Calculated properties

formula, symmetry, method, result
AgBiSCl2, Cmcm, r2SCAN+rVV10, unit cell volume (20 atoms) 473.8 Å³
Ga1 In2 P3, "P3m1, #156", GFN1-xTB (tight binding), conventional cell volume (6 atoms) 149.2 Å³
antiperovskite Ca3SnO, Pm-3m, SOGGA, volume of the unit cell (5 atoms) 108.8 Å³; volume per atom 21.76 Å³
wurtzite cadmium selenide, "P63mc, #186", SCAN, volume of the unit cell (4 atoms) 114.4 Å³
Al2 C2 Mn1 Mo3, "Cm, #8", PET-OMat-S (machine-learned potential), cell volume V (16 atoms) 204.8 Å³
orthorhombic sodium hydroxide, -, DFT-r2SCAN, unit-cell volume (Z = 4) 125.8 Å³
Ba1 In2 Po4, "I-4, #82", r2SCAN+rVV10, unit cell volume (Z = 2) 569.7 Å³
Al1 Ir1 Pa1, "P-62m, #189", DFT-r2SCAN, unit cell volume (Z = 3) 173.2 Å³; volume per atom 19.24 Å³
C1 Cl1 N1, "Pmmn, #59", PBEsol+D3(BJ), unit cell volume 114.4 Å³; number of formula units Z 2; volume per atom 19.07 Å³
I2 O1 Sr2, "Cmmm, #65", WC, volume of the unit cell (Z = 2) 291.8 Å³
As1 Ge2 La1 Pt1, "I4mm, #107", OFR2, unit-cell volume (Z = 2) 201.4 Å³
K2 Na2 O4 Pb1, "C2/m, #12", DFT-r2SCAN, volume of the conventional unit cell 305.0 Å³; number of formula units Z 2